formula  space group  method  result
In3Mg2As3  P4mm, tetragonal  PBEsol  unit-cell volume (8 atoms) 172.0 Å³
B2 ZnNi  -  r²SCAN+rVV10  unit-cell volume 22.88 Å³; number of atoms in the cell 2; volume per atom 11.44 Å³
C5H5N3O  P-1, triclinic  vdW-DF3-opt1  unit-cell volume (28 atoms) 251.9 Å³
Sn3SrBa3Si  Pmm2, orthorhombic  PBEsol  unit-cell volume 281.9 Å³; number of formula units Z 1; volume per atom 35.24 Å³